Simulation summary

When ZnTa2O6 in P321 is calculated with r²SCAN (remark: signs depend on the cell's orientation), the electronic part of the linear electro-optic coefficient r41 is 0.00 pm/V and the electronic part of the linear electro-optic coefficient r11 is 0.04 pm/V.